{"compound": "InAlN2", "space_group": "P3m1, No. 156", "method": "PBEsol", "unit cell volume [Å³]": 51.58, "number of formula units Z": 1}